At the HSE level, AgCd₂AlTe₄ in I-42m, tetragonal shows a net magnetic moment per formula unit of 0.00 μB.
According to GGA-PBE, ThNbN₃ in Pnma, orthorhombic has a net magnetic moment per formula unit of 0.00 μB.
At the r²SCAN level, Mn₂CrO₅ in P-1, triclinic shows a magnetic moment of 4.0 μB per formula unit.
According to r2SCAN+rVV10, Mn₂TeS₆ in C2/m, monoclinic has a net moment of 0.00 μB per formula unit.
According to WC, IrCoAl₂ in P4/mmm, tetragonal has a magnetic moment of 0.16 μB per formula unit.
At the mBEEF level, ZnRhF₆ in R-3, rhombohedral shows a total magnetic moment per formula unit of 1.00 μB.
At the r²SCAN level, LiTaSiO₅ in C2/c, monoclinic shows a net moment of 0.00 μB/formula unit.
At the r2SCAN+U level, LiSr₈Cu₃(AsO₄)₇(SO₄) in Pm, monoclinic (remark: the magnetic order is undecided) shows a magnetic moment per formula unit of 1.00 μB.
At the HSE level, Sc₃VO₆ in R3, rhombohedral (remark: another spin order may be lower) shows a net moment of 2.0 μB per formula unit.
At the r2SCAN+U level, potassium iron(III) diphosphate (KFeP₂O₇) in P2₁/c, monoclinic shows a magnetic moment of 0.00 μB/formula unit.
According to r²SCAN, ScCrS₃ in C2, monoclinic has a magnetic moment of 0.00 μB/formula unit.
According to r²SCAN, TaBSe in R-3m, rhombohedral has a total magnetic moment of 0.00 μB per formula unit.
According to r²SCAN, W₂Ge₃Si in P4mm, tetragonal has a magnetic moment of 0.00 μB per formula unit.
According to r²SCAN, Ba₈PtAu₂Zn in P2/m, monoclinic has a total spin moment of 0.28 μB/formula unit.
At the r²SCAN level, scandium monogermanide (ScGe) in Cmcm, orthorhombic shows a magnetic moment of 0.00 μB/formula unit.
According to r²SCAN, Chevrel-phase lanthanum molybdenum sulfide has a magnetic moment of 0.00 μB per formula unit.
At the revPBE level, VFeO3 in R3 shows a magnetic moment of 0.00 μB/formula unit.
According to r²SCAN, Na₃CuC₄ in R3m, rhombohedral has a total spin moment of 0.00 μB/formula unit.
At the r²SCAN level, Y₂Au in Cmc2₁, orthorhombic shows a total magnetic moment per formula unit of 0.00 μB.
At the r²SCAN level, Ca₆Lu₃Ir in P6₃/mmc, hexagonal shows a net magnetic moment per formula unit of 1.88 μB.
At the r²SCAN level, Pb₂CdF₆ in Immm, orthorhombic shows a net magnetic moment per formula unit of 0.00 μB.
At the r2SCAN+U level, MnWO₃F₂ in Cmcm, orthorhombic shows a total spin moment of 0.00 μB/formula unit.
At the r²SCAN level, Lu₅Os₂O₁₂ in C2/m, monoclinic shows a net moment per formula unit of 0.00 μB.
At the HSE level, Pb8Ti7GeO24 in Pm-3m shows a net magnetic moment of 0.00 μB/formula unit.